Computed values

When TaCs2OI4Br (I4mm, no. 107) is calculated with r2SCAN0, the calculated smallest direct gap is 3.070 eV.
When SrCaMgPAs (Cmc21) (at 1 GPa) is calculated with DD-PBE0, the calculated smallest direct gap is 2.037 eV.
When GaHgN3O6 (R3, no. 146) is calculated with HSE, the calculated smallest direct gap is 2.920 eV.
When YBiO2I2 (P4mm) (+3% biaxial strain in the (001) plane) is calculated with HLE17, the calculated smallest direct gap is 2.434 eV.
We ran BEEF-vdW on YbLiS2 (R-3m, no. 166) (remark: 4f levels left out) and found that its calculated smallest direct gap is 3.319 eV.
We ran HSE on ordered Mg0.8Hg0.2S0.2Te0.8 (R3m, no. 160) and found that its calculated smallest direct gap is 1.462 eV.
We ran GGA-PBEsol on TiAg2Rb2Se4 (C222, no. 21) and found that its calculated smallest direct gap is 1.490 eV.
We ran HSE on SrO2 (Immm, no. 71) (+1% uniaxial strain along [100]) and found that its calculated smallest direct gap is 4.420 eV, its energy relative to the unstrained cell is 0.389 meV/atom and its uniaxial stress, positive in tension is 0.839 GPa.
When Zn6SSeTe4 (P3m1, no. 156) is calculated with MS0, the calculated smallest direct gap is 0.861 eV.
We ran vdW-DF-C09 on AlCuO2 (Pna2_1, no. 33) and found that its calculated smallest direct gap is 0.265 eV.
We ran HSE on MgGeSb2 (I-42d, no. 122) and found that its calculated smallest direct gap is 0.943 eV.
We ran r2SCAN+rVV10 on a 2D form of PdSeICl (P-1, no. 2) (2 layers) (remark: doubtful: the cells may differ in a second way, such as a distortion that only some of them made, so their differences needn't come from the stated change) and found that its calculated smallest direct gap is 1.222 eV.